Calculated properties

r2SCAN gives Pd8Au2Se (space group Imm2) an interband ε2 (3 eV) of 11 and an interband ε2 (5 eV) of 4.8.

HSE06+BSE gives InNbO4 (space group P2/c) a binding energy of the lowest direct exciton of 0.545 eV, an energy of the lowest bright exciton of 4.530 eV and a refractive index at 589 nm with excitons of 2.304.

r2SCAN gives Zr4CoCu3 (space group Pmm2) a largest spin moment within a sphere of 1.06 μB.

r2SCAN+rVV10 gives In7AlSb8 (space group F-43m) (at a temperature of 600 K) a lattice thermal conductivity of 4.7 W/(m K), an isotopically pure lattice thermal conductivity of 4.7 W/(m K), a lattice thermal conductivity in 100 nm grains of 2.3 W/(m K), a lattice thermal diffusivity of 3.9 mm²/s, an isochoric heat capacity of 1.21 MJ/(m³ K) and a heat capacity weighted anharmonic linewidth percent of frequency of 2.2.

r2SCAN predicts that La4Au9Al13 (space group P-6m2) has a shear modulus of 47.4 GPa, a Young's modulus of 124 GPa, a Poisson ratio of 0.31, a density of 8.71 g/cm³, a hydrostatic bulk modulus of 108 GPa and a universal anisotropy index of 0.15.

HSE06 gives CuFeV2O7 (space group C2) a calculated band gap of 1.37 eV.

r2SCAN predicts that Zr6PtAl2 (space group P-62m) has an absorption of a small sphere in water (400 to 700 nm) of 14 μm²/μm³ and an absorption of a small sphere in water (700 to 1350 nm) of 5.4 μm²/μm³.

r2SCAN predicts that Fe5Co3 (space group P4/mmm) has a plasma frequency of 6.16 eV, a rms Fermi velocity of 7.90 ×10⁵ m/s, a resistivity times mean free path of 12.8 ×10⁻¹⁶ Ω m², a lowest plasma frequency of 6.13 eV, a highest plasma frequency of 6.22 eV and a resistivity times mean free path along best axis of 11.5 ×10⁻¹⁶ Ω m².